First-principles data

- CuRuTa$_2$ (I4/mmm, no. 139): PBEsol lowest optical phonon frequency at Γ (imaginary shown as negative) 109.2 cm^-1, phonon resistivity ρ$_{ph}$ perpendicular to c at T = 300 K 25.87 uOhm cm, c-axis ρ$_e$-ph at 300 K 30.68 uOhm cm, electron-phonon coupling constant λ 0.811, mean free path l$_e$ of conduction electrons at 300 K 3.603 nm
- GaSc$_2$N$_3$ (Immm, no. 71): r2SCAN lowest optical phonon frequency at Γ (imaginary shown as negative) 58.69 cm^-1